Compound & Space group & Functional & Remark & ΔE$_{mix}$ vs. Cc AsOF and Cc POF [meV/atom] \\
\hline
As$_3$PO$_4$F$_4$ & P1, triclinic & optB86b-vdW & doubtful: it includes the strain energy of another functional's geometry & -1.118 \\